Computed values

[G0W0 from r2SCAN] Pd(IO3)2 (Pbca, #61), r2SCAN+rVV10 optimized structure: theoretical VBM–CBM gap = 2.78 eV
[DFT-HSE06] MnAl2Sb2(PO4)6 (P21/c): theoretical VBM–CBM gap = 4.20 eV